DFT results

barium palladium silicide Ba4Pd3Si (space group Pmm2) by r2SCAN => principal EFG component Vzz at the Si site 1.44 ×10²¹ V/m², EFG asymmetry parameter η at the Si site 0.24
ytterbium copper antimonide YbCuSb (space group P6_3/mmc), neutral vacant Yb site (VYb), 24 atoms per supercell, pure elements as reference by PBEsol => E_f 2.5 eV
sodium europium copper fluoride NaEuCu2F8 (space group I422) by r2SCAN+U => volume 13 Å³ per atom
Mo2BC (space group Cmcm) by r2SCAN => mass per unit volume 8.63 g/cc, energy relative to competing phases 63 meV per atom, cohesive energy of the solid 6.55 eV/atom, density of states at the Fermi level 0.36 per eV per atom [measured: density = 8.74 g/cm³ (from unit cell)]